1. rhombohedral GeCrF$_6$ (#148): HSE06 maximum site-projected spin moment 3.685 Bohr magnetons
2. monoclinic CsNbO$_3$ (caesium niobate) (#14), temp. 300 K: r2SCAN lattice heat conductivity 0.85 W/(m·K), lattice thermal conductivity without isotope scattering 0.85 W/(m·K), lattice contribution to the thermal conductivity with 100 nm grains 0.79 W/(m·K), lattice thermal diffusivity 0.49 mm²/s, volumetric heat capacity at constant volume 1.74 MJ/(m³ K), specific-heat-weighted anharmonic phonon linewidth in percent of frequency 3.4
3. tetragonal Cs$_2$KNiF$_6$ (#139): r2SCAN+U energy above the hull (EAH) 0.0 meV/atom, theoretical density 4.47 g/cm3
4. CdInSbTe (R3m): r2SCAN+rVV10 with the gap of HSE06, with independent particles 365 nm k value of the film 1.46, refractive index n of the film at 365 nm 3.27